First-principles data

With strained cells' levels (r2SCAN, without spin-orbit coupling), we obtain for La2ZnO4 (P42/ncm, no. 138) (temperature: 900, bands: hse06, carriers: electrons, doping: 19) a CBM deformation potential E_def of 2.5 eV. With strained cells' levels (r2SCAN, without spin-orbit coupling), we obtain for alpha-As2Te3 (temperature: 600, bands: hse06, carriers: electrons, doping: 19) a CBM deformation potential E_def of 3.2 eV. Calculations on ScGaO3 (P63cm, no. 185) with strained cells' levels (r2SCAN, without spin-orbit coupling) yield a CBM deformation potential E_def of 5.1 eV.